{"compound": "Ti2VSiP5", "space_group": "Pnma", "method": "r²SCAN+rVV10", "volume of the unit cell [Å³]": 492.8, "number of formula units Z": 4}
{"compound": "tetragonal Hg1 Mg1 Te2", "space_group": "P-4m2", "method": "r²SCAN+rVV10", "volume of the unit cell [Å³]": 136.0, "number of formula units Z": 1}
{"compound": "rhombohedral F8 Li2 Mg3", "space_group": "R-3m", "method": "rev-vdW-DF2", "volume of the unit cell (hexagonal axes) [Å³]": 443.8, "number of formula units Z": 3}
{"compound": "trigonal As2 Ca1 Cd2", "space_group": "P-3m1", "method": "DFT-PBEsol", "volume of the unit cell (Z = 1) [Å³]": 117.6}